DFT results

Calculations on SrPbSiS4 [P21/m] with r2SCAN+rVV10 yield a ρ of 4.45 g/cc. Calculations on the barium chromium nitride Ba3CrN3 [P63/m] with r²SCAN yield a ρ of 5.11 g/cc, an energy relative to competing phases of -44 meV atom⁻¹ and an atomization energy per atom of 4.36 eV per atom. Calculations on the barium copper cobalt nitride Ba2CuCoN2 [P2/c] with r²SCAN yield a ρ of 5.69 g/cc, an energy relative to competing phases of -8 meV atom⁻¹ and an atomization energy per atom of 4.24 eV per atom. Calculations on intermetallic ZnLi7 [Fm-3m] with GGA-PBEsol yield a ρ of 1.328 g/cc, an average nearest-neighbor distance of 2.932 angstrom, a lattice constant a of 8.292 angstrom and a ⟨d⟩ from the Li site to its 12 NNs of 2.932 angstrom. Calculations on amorphous Si22.8Y6P4.7O66.4 with r2SCAN+rVV10 (remark: a learned potential made the glass) yield a mass density of 2.832 g/cc, a Young's modulus of elasticity of 72.905 GPa, an average coordination number of the cations of 4.396, a mean nearest-neighbour bond distance of 1.783 angstrom and a per-atom formation energy of -3.027 eV per atom. With r²SCAN, we obtain for the cesium terbium fluoride Cs3TbF6 [Fm-3m] a ρ of 4.52 g/cc. Calculations on Bi4O4Se3 [Amm2] with r²SCAN yield a ρ of 8.65 g/cc. Calculations on amorphous GeSbTeSe (atomic ratio Ge:Sb:Te:Se = 44:5:28:23) with r2SCAN+rVV10 (remark: a learned potential made the glass) yield a mass density of 5.273 g/cc, a Young's modulus of elasticity of 27.622 GPa, an average coordination number of 2.947, a mean nearest-neighbour bond distance of 2.636 angstrom and a per-atom formation energy of -0.019 eV per atom.